Computed values

r²SCAN+rVV10 run on glassy indium aluminum tin oxide (Al/(In+Al+Sn) = 0.27, Sn/(In+Al+Sn) = 0.23) (remark: a learned potential made the glass) finished: minimum thermal conductivity κ_min at 300 K from the Cahill model = 0.98 W/mK, Cahill-Pohl lower limit to the thermal conductivity at high T = 1.1 W/mK, longitudinal elastic wave speed = 5.37 km/s, transverse sound velocity vt = 2.71 km/s
r²SCAN+rVV10 run on glassy Si0.85N0.15:H (20 at.% H, ρ = 2.154 g/cm³) (remark: a learned potential made the glass) finished: minimum thermal conductivity κ_min at 300 K from the Cahill model = 1.1 W/mK, Cahill-Pohl lower limit to the thermal conductivity at high T = 1.4 W/mK, longitudinal elastic wave speed = 7.15 km/s, transverse sound velocity vt = 4.18 km/s
r²SCAN+rVV10 run on glassy Si0.456C0.544:H (21 at.% H, ρ = 2.476 g/cm³) (remark: a learned potential made the glass) finished: minimum thermal conductivity κ_min at 300 K from the Cahill model = 1.7 W/mK, Cahill-Pohl lower limit to the thermal conductivity at high T = 2.6 W/mK, longitudinal elastic wave speed = 9.84 km/s, transverse sound velocity vt = 6.16 km/s
r²SCAN+rVV10 run on glassy B3N2 (ρ = 2.518 g/cm³) (remark: a learned potential made the glass) finished: minimum thermal conductivity κ_min at 300 K from the Cahill model = 1.8 W/mK, Cahill-Pohl lower limit to the thermal conductivity at high T = 3.6 W/mK, longitudinal elastic wave speed = 12.0 km/s, transverse sound velocity vt = 6.97 km/s
r²SCAN+rVV10 run on glassy SiAlON (39.6 at.% Si, 3 at.% Al, 5.2 at.% O and 52.3 at.% N) (remark: a learned potential made the glass) finished: minimum thermal conductivity κ_min at 300 K from the Cahill model = 1.6 W/mK, Cahill-Pohl lower limit to the thermal conductivity at high T = 2.4 W/mK, longitudinal elastic wave speed = 9.98 km/s, transverse sound velocity vt = 5.73 km/s
r²SCAN+rVV10 run on glassy Ge-Se-Te-As (30 at.% Se, 26 at.% Te and 10 at.% As, balance Ge) (remark: a learned potential made the glass; its conductivities tend to be high) finished: minimum thermal conductivity κ_min at 300 K from the Cahill model = 0.29 W/mK, Cahill-Pohl lower limit to the thermal conductivity at high T = 0.29 W/mK, longitudinal elastic wave speed = 2.44 km/s, transverse sound velocity vt = 1.33 km/s
r²SCAN+rVV10 run on glassy silicon strontium zirconium aluminum oxide (Sr/(Si+Sr+Zr+Al) = 0.22, Zr/(Si+Sr+Zr+Al) = 0.15, Al/(Si+Sr+Zr+Al) = 0.06) (remark: a learned potential made the glass) finished: minimum thermal conductivity κ_min at 300 K from the Cahill model = 0.90 W/mK, Cahill-Pohl lower limit to the thermal conductivity at high T = 1.0 W/mK, longitudinal elastic wave speed = 5.03 km/s, transverse sound velocity vt = 2.78 km/s
r²SCAN+rVV10 run on glassy zirconium aluminum lanthanum titanium oxide (Al/(Zr+Al+La+Ti) = 0.26, La/(Zr+Al+La+Ti) = 0.26, Ti/(Zr+Al+La+Ti) = 0.12) (remark: a learned potential made the glass) finished: minimum thermal conductivity κ_min at 300 K from the Cahill model = 0.98 W/mK, Cahill-Pohl lower limit to the thermal conductivity at high T = 1.1 W/mK, longitudinal elastic wave speed = 5.48 km/s, transverse sound velocity vt = 2.84 km/s